Calculated properties

Al3Ge2MoSc3 [P-62m] by PBEsol => formation energy per atom -0.55 eV per atom
Br3Si [C2/m] by r²SCAN+D4 => formation energy per atom -0.84 eV per atom